Simulation summary

LaPt₄Zn (space group No. 65)
functional: r2SCAN meta-GGA
real part of the dielectric function at 633 nm: -0.85
imaginary part of the relative permittivity at 633 nm: 22

AgGa₅ (space group No. 65)
functional: r2SCAN meta-GGA
real part of the dielectric function at 633 nm: -49
imaginary part of the relative permittivity at 633 nm: 23